Calculated properties

1. BH2Sb4SiTa8 (I422, No. 97): r2SCAN volume of the unit cell 534.1 Å³, number of formula units Z 2
2. Co2CuW (P3m1, No. 156): PBEsol volume of the unit cell 49.02 Å³, number of formula units Z 1